monoclinic Cu2Ni3Sn2 (Cm) | DFT-PBEsol | unit-cell volume: 208.0 Å³ | number of formula units Z: 2
LiVOsSn (F-43m) | hybrid DFT (HSE06) | unit-cell volume (Z = 4): 233.3 Å³ | volume per atom: 14.58 Å³